Simulation summary

tetragonal NiZn10Si9P20 (I-4) was studied in DFT-r2SCAN, where its unit cell volume equals 1506 Å³ and its number of atoms in the cell equals 80.
trigonal AgCuSnBi (P3m1) was studied in DFT-PBE, where its unit cell volume (4 atoms) equals 92.45 Å³.
tetragonal strontium dioxide (I4/mmm) was studied in r²SCAN+rVV10, where its cell volume V equals 82.26 Å³ and its number of atoms in the cell equals 6.
Within DFT-HSE06, Tl2CdZnF6 (P4/mmm) is found to have a unit cell volume of 161.9 Å³ and a number of atoms in the cell of 10.
monoclinic MgYO4 (Cm) was studied in DFT-PBEsol, where its volume of the conventional unit cell equals 140.4 Å³ and its number of atoms in the cell equals 12.
monoclinic KNaRu2O6 (C2/c) was studied in MACE-MPA-0 (machine-learned potential) (remark: not the ground state; doubtful: it relaxed to a cell whose proportions differ from the given one's by over 8%), where its unit cell volume equals 738.0 Å³, its number of formula units Z equals 4 and its volume per atom equals 18.45 Å³.
Within MACE-MPA-0 (machine-learned potential), rhombohedral HgB2TiO6 (R-3) is found to have a unit cell volume (hexagonal axes) of 326.6 Å³ and a number of atoms in the cell of 30.
tetragonal Mg8Ga2SnPb (I4/mmm) was studied in DFT (LDA), where its conventional cell volume (24 atoms) equals 557.6 Å³ and its volume per atom equals 23.23 Å³.
monoclinic Sc10Sb5As3Se2 (Pm) was studied in DFT-HSE06, where its conventional cell volume (20 atoms) equals 455.8 Å³ and its volume per atom equals 22.79 Å³.
Within PET-OMat-S (machine-learned potential), orthorhombic platinum digermanide (Pnnm) is found to have a volume of the unit cell of 109.2 Å³ and a number of atoms in the cell of 6.
orthorhombic Co2Au2In3Sn (Pmm2) was studied in PET-OMat-S (machine-learned potential), where its unit-cell volume equals 155.4 Å³, its number of formula units Z equals 1 and its volume per atom equals 19.43 Å³.
Within Stillinger-Weber (force field), tetragonal Hg4SeSTe2 (I-4) is found to have a volume of the conventional unit cell (16 atoms) of 478.9 Å³.